DFT results

- Be₂Cd₅Se₂Te₅ [R3m]: r2SCAN ΔEf -0.49 eV/atom
- OsB₂/SiGe(100): r²SCAN with HSE06 band edges (remark: this method failed its lab check) n-type Schottky barrier 0.67 eV, p-type Schottky barrier 0.36 eV
- GaAc₃Si₃ [Imm2]: r2SCAN ΔEf -0.67 eV/atom
- NiTl₂Br₆ [Fm3̄m]: HSE06 calculated band gap in one spin channel 1.68 eV
- BiPd₈ [I4/mmm]: r2SCAN compression modulus 166 GPa
- ordered Cs₀.₅Rb₀.₅PbBr₃ [P4/mmm], +2.4% shear strain between [110] and [001]: HSE06 mean NN distance 3.212 Å, minimum first-shell coordination distance d_min of Cs 4.185 Å, longest Cs–neighbour distance in the first coordination sphere 4.264 Å
- KRhSeS [C2/m]: PBEsol (remark: doubtful) me* 0.53 m_e
- C₆H₆KNaO₇ [P1̄]: r²SCAN+rVV10 Bader partial charge averaged over K sites 0.89 e, Bader partial charge averaged over Na sites 0.90 e, Bader partial charge averaged over H sites 0.25 e, Bader partial charge averaged over C sites 0.94 e, Bader partial charge averaged over O sites -1.27 e
- ordered Ga₀.₅Al₀.₅As₀.₅Sb₀.₅ [Pmm2], (010) surface, 14.6 Å film: r2SCAN surface electron affinity 4.16 eV
- Al₃Pt₄Mn [R3̄m]: r2SCAN average Bader volume of Mn 10.4 Å³, average Bader volume of Pt 22.9 Å³, average Bader volume of Al 5.1 Å³
- K3ZnNi2F9 [P4/mmm]: r²SCAN+U Vzz(Zn) 0.82 ×10²¹ V/m², EFG asymmetry parameter η at the Zn site 0.00, size of the Zn NMR quadrupolar coupling CQ 2.43 MHz, highest nuclear quadrupole resonance frequency of zinc 0.728 MHz, Vzz(Ni) -0.40 ×10²¹ V/m², EFG asymmetry parameter η at the Ni site 0.00
- ZnCd₂SSe₂ [P3m1], neutral sulfur vacancy (V_S) (next to 1 Cd and 3 Zn), 36-atom cell: DD-PBE0 calculated largest energy gap near the Fermi level 1.873 eV, calculated ε(lowest unoccupied) − ε(highest occupied) 1.873 eV
- InAs₀.₇₅P₀.₂₅/InP₀.₈₇₅Sb₀.₁₂₅ heterojunction (substrate: InP₀.₈₇₅Sb₀.₁₂₅(001)): HSE06 with spin–orbit coupling conduction band lineup (InP₀.₈₇₅Sb₀.₁₂₅ measured from InAs₀.₇₅P₀.₂₅) 0.247 eV, valence band lineup (InAs₀.₇₅P₀.₂₅ measured from InP₀.₈₇₅Sb₀.₁₂₅) 0.109 eV, calculated band gap Eg of InAs₀.₇₅P₀.₂₅ 0.558 eV, calculated band gap Eg of InP₀.₈₇₅Sb₀.₁₂₅ 0.915 eV
- Ba3Hg2P4 [C2/m]: r²SCAN+rVV10 calculated E_gap 0.00 eV
- NbPt2 on GaN(000-1): r²SCAN with HSE06 band edges (remark: this method failed its lab check) n-type Schottky barrier 1.01 eV, p-type Schottky barrier 2.14 eV
- ordered W₀.₅Mo₀.₅Se₁.₅S₀.₅ [P6̄m2], at 600 K: r²SCAN+rVV10 frequency below which phonons contribute 50% of κL 75 cm-1, frequency below which phonons contribute 90% of κL 129 cm-1
- Sm(NO3)3·6H2O [P-1]: r²SCAN+rVV10 me* 22.00 m_e
- CuAlTe₁.₂₅S₀.₇₅ [I4̄2d], substitutionally disordered alloy: HSE06 energy gap Eg from the VBM to the CB valley at k ≈ (0.06, 0, 1) 2.32 eV
- Pt₃MgLa₂Si₄ [P4̄m2]: r2SCAN CIELAB lightness 72, CIELAB red-green coordinate a* -1, b* 2, chroma C* 2
- C₇H₁₆N₈O₄S₂ [C2]: r²SCAN+rVV10 hole effective mass along [001] 3.8 m_e, effective hole mass parallel to b 13 m_e
- ordered Ba₀.₂₅Sr₀.₇₅O [Pm3̄m], at 4 GPa: PET-MAD-S 1.6 (machine-learned potential) orientation-averaged phonon thermal conductivity at 300 K 5.883 W m-1 K-1, κl,avg (300 K, no isotope scattering) 5.896 W m-1 K-1
- C₅H₇N₃O₄ [P1̄]: r²SCAN+rVV10 energy above hull (E_hull) 366 meV atom⁻¹, energy of cohesion 4.57 eV/atom, density 1.64 g/cm³
- CaSr₂Te₃ [P3̄m1]: r²SCAN+rVV10 electron DOS effective mass 0.92 m_e, effective conduction band density of states (300 K) 2.2e+19 cm⁻³, E_CB2 − E_CB1 1.37 eV, mh* 0.64 m_e, valence-band density-of-states effective mass 0.96 m_e, effective density of states for holes at T = 300 K 2.3e+19 cm⁻³
- Pb3O4 [P21/c]: rVV10 ΔEf -1.11 eV/atom; vs experiment: Pb3O4 (P42/mbc): formation enthalpy -1.064 eV/atom (298.15 K)